DFT results

At the r2SCAN level, the O interstitial (O_i) in Ti4N5 in I4/m shows a relaxation volume of one O interstitial of 8.1 Å^3 and a change in total magnetic moment of the cell on adding one O atom of 0.00 Bohr magnetons.